crystal, symmetry, theory, result
double perovskite Ca2LuNbO6, -, DFT-r2SCAN, hole eff. mass (10° from ab-plane normal) 1.2 m₀; hole mass along the b-axis 4.8 m₀; hole effective mass at 10° from the a axis 5.8 m₀
orthorhombic AlCuMg14O16, "Pmmm, #47", DFT-r2SCAN, hole effective mass along the a axis 1.4 m₀
monoclinic CuKMgS2, "P2/c, #13", DFT-r2SCAN, hole effective mass m_h* at 4° from [001] 1.1 m₀; hole mass along the b-axis 1.6 m₀; valence-band hole effective mass at an angle of 4° to the reciprocal axis a* 5.2 m₀
C4H6N10, P21/c, r2SCAN+rVV10, hole effective mass at 12° from the a axis 2.1 m₀; hole mass along the b-axis 4.9 m₀; hole eff. mass (12° from ab-plane normal) 12 m₀
orthorhombic Cl4Cu2RbTl, "I222, #23", r2SCAN+rVV10, hole mass along the b-axis 1.6 m₀; hole effective mass along the a axis 1.8 m₀; m_h* (∥ c) 2.5 m₀
rhombohedral B2O6PbPu, "R-3, #148", DFT-r2SCAN, effective mass of holes in the a–b plane 6.0 m₀; m_h* (∥ c) 10 m₀
monoclinic Ag2K2PuSe4, "C2/m, #12", r2SCAN+rVV10, hole mass along the b-axis 0.44 m₀; hole effective mass along the a axis 5.7 m₀
tetragonal F6PuTl2, "P42/mnm, #136", DFT-r2SCAN, effective mass of holes in the a–b plane 42 m₀; m_h* (∥ c) 14 m₀
tetragonal B2H8Zn, "I4122, #98", DFT-r2SCAN, effective mass of holes in the a–b plane 1.5 m₀; m_h* (∥ c) 1.5 m₀
beta-lithium orthotantalate, -, DFT-r2SCAN, hole eff. mass (29° from ab-plane normal) 3.6 m₀; hole effective mass at 29° from the a axis 4.7 m₀; hole mass along the b-axis 5.9 m₀
AgCu3S2, Ibam, DFT-r2SCAN, hole effective mass along the a axis 0.72 m₀; m_h* (∥ c) 1.4 m₀; hole mass along the b-axis 2.0 m₀
Li4CrTi3S8, Cm, DFT-r2SCAN, hole mass along the b-axis 1.2 m₀; m_h* (∥ c) 1.9 m₀
orthorhombic Ba4HgI5, "Immm, #71", r2SCAN+rVV10, hole mass along the b-axis 0.32 m₀; hole effective mass along the a axis 1.1 m₀; m_h* (∥ c) 5.3 m₀
TeO2F2, P4/mmm, r2SCAN+rVV10, effective mass of holes in the a–b plane 0.78 m₀
tetragonal As4Ga2SiZn, "I-42m, #121", DFT-r2SCAN, effective mass of holes in the a–b plane 0.39 m₀; m_h* (∥ c) 0.35 m₀
triclinic Fe2NbO24P6V3, "P1, #1", r2SCAN+U, hole eff. mass (19° from ab-plane normal) 20 m₀; hole effective mass at 5° from the a axis 47 m₀
C14H10ClN3S2, P21, r2SCAN+rVV10, hole effective mass along the a axis 4.0 m₀; hole mass along the b-axis 22 m₀
CrUI6, C2/m, r2SCAN+U+rVV10, hole effective mass m_h* at 10° from [001] 0.70 m₀; hole mass along the b-axis 1.8 m₀; valence-band hole effective mass at an angle of 10° to the reciprocal axis a* 16 m₀
trigonal BaBeO2, "P3121, #152", DFT-r2SCAN, effective mass of holes in the a–b plane 3.8 m₀; m_h* (∥ c) 6.0 m₀
monoclinic F6Tl2V, "C2/m, #12", r2SCAN+U, effective mass of holes in a direction inclined at 4° to [10−1] 4.3 m₀; hole effective mass m_h* at 22° from [001] 13 m₀; hole mass along the b-axis 14 m₀
orthorhombic bismuth zinc oxyborate, "Pba2, #32", DFT-r2SCAN, m_h* (∥ c) 3.8 m₀; hole effective mass along the a axis 5.7 m₀; hole mass along the b-axis 8.4 m₀
rhombohedral Cl6CsK2La, "R3, #146", r2SCAN+rVV10, effective mass of holes in the a–b plane 18 m₀; m_h* (∥ c) 26 m₀
triclinic C2H9AsN4O4S, "P-1, #2", r2SCAN+rVV10, effective mass of holes at 3° to the ac-plane normal 3.4 m₀; hole effective mass at 2° from the a axis 9.6 m₀
trigonal F6SnSrZn, "P312, #149", DFT-r2SCAN, effective mass of holes in the a–b plane 1.3 m₀; m_h* (∥ c) 1.4 m₀
triclinic PoRbS3, "P-1, #2", r2SCAN+rVV10, effective mass of holes at 8° to the ac-plane normal 2.6 m₀; hole eff. mass (19° from ab-plane normal) 8.5 m₀; hole effective mass at 5° from the a axis 15 m₀
Rb3CaMn2Cl9, P-3m1, r2SCAN+U+rVV10, effective mass of holes in the a–b plane 4.9 m₀; m_h* (∥ c) 14 m₀
tetragonal AlCa2O6Ru, "P4/mmm, #123", DFT-r2SCAN, effective mass of holes in the a–b plane 1.6 m₀; m_h* (∥ c) 0.89 m₀
SiO2, Pmma, DFT-r2SCAN, hole effective mass along the a axis 1.0 m₀; m_h* (∥ c) 2.0 m₀
La18Ni12O41, Cm, r2SCAN+U, effective mass of holes in a direction inclined at 6° to [101] 1.1 m₀; effective mass of holes in a direction inclined at 20° to [10−1] 8.9 m₀
rhombohedral Cr2O8SrTl2, "R-3m, #166", DFT-r2SCAN, effective mass of holes in the a–b plane 1.5 m₀; m_h* (∥ c) 2.5 m₀
tetragonal Cl7Cs3Pd, "P4/mbm, #127", r2SCAN+rVV10, effective mass of holes in the a–b plane 5.6 m₀; m_h* (∥ c) 2.6 m₀
monoclinic C14H14Cl2N4Zn, "P21, #4", r2SCAN+rVV10, hole mass along the b-axis 6.0 m₀; valence-band hole effective mass at an angle of 9° to the reciprocal axis a* 6.6 m₀; hole effective mass m_h* at 9° from [001] 12 m₀